Simulation summary

[r2SCAN] YAlO3 (Cmcm), (110) surface, ending in AlO over Y2AlO3: E_CBM − E_SS (lowest unoccupied surface state) = 0.44 eV, tensile surface stress τ averaged over in-plane directions = 1.1 N/m
[r2SCAN] SnB5O7F3 (Cmc2_1), (010) surface plane, terminated by 2 F over F: E_CBM − E_SS (lowest unoccupied surface state) = 1.01 eV, tensile surface stress τ averaged over in-plane directions = 0.0 N/m
[r2SCAN+rVV10] C20H26CoF8N4O10 (P-1), (001) surface plane, terminated by a half-occupied layer of H over 2 H (out of FH2), CH (out of CFH) and H and, on the other side, terminated by F (out of CFH) over F (out of FH2), a half-occupied layer of H and C2O2: E_CBM − E_SS (lowest unoccupied surface state) = 0.28 eV, mean surface stress (f_xx + f_yy)/2 (tension positive) = 0.1 N/m